Compound	Symmetry	Theory	Remark	Result
melt-quenched amorphous Si–B–C–N (53 at.% Si, 26 at.% B, 14 at.% C and 7 at.% N, ρ = 2.042 g/cm³)	-	r²SCAN+rVV10	a learned potential made the glass	modulus of elasticity in tension 113.848 GPa; mean nearest-neighbour bond distance 2.036 Å; E_form 0.276 eV atom⁻¹; hydrostatic stress (compression positive) -5.277 GPa
melt-quenched amorphous H-B-Si (37 at.% B and 24 at.% Si, balance H, ρ = 2.020 g/cm³)	-	r²SCAN+rVV10	a learned potential made the glass	modulus of elasticity in tension 107 GPa; mean coordination number 5.26; mean nearest-neighbour bond distance 1.938 Å; E_form 0.115 eV atom⁻¹; hydrostatic stress (compression positive) 6.9 GPa
melt-quenched amorphous Si–B–N (11 at.% Si, 80 at.% B and 9 at.% N, ρ = 1.850 g/cm³)	-	r²SCAN+rVV10	a learned potential made the glass	modulus of elasticity in tension 153 GPa; mean coordination number 4.96; mean nearest-neighbour bond distance 1.810 Å; E_form 0.183 eV atom⁻¹; hydrostatic stress (compression positive) -4.6 GPa
amorphous C72H28 at 1.732 g/cm³	-	r²SCAN+rVV10	a learned potential made the glass	modulus of elasticity in tension 108.863 GPa; mean coordination number 3.154; mean nearest-neighbour bond distance 1.437 Å; E_form 0.278 eV atom⁻¹; hydrostatic stress (compression positive) 1.275 GPa
Ta3V7Si6	P-62m, hexagonal	r²SCAN	-	modulus of elasticity in tension 282 GPa
melt-quenched amorphous Si-N (25 at.% N, balance Si, ρ = 2.448 g/cm³)	-	r²SCAN+rVV10	a learned potential made the glass	modulus of elasticity in tension 140.778 GPa; mean coordination number 3.727; mean nearest-neighbour bond distance 2.122 Å; E_form -0.269 eV atom⁻¹; hydrostatic stress (compression positive) -1.869 GPa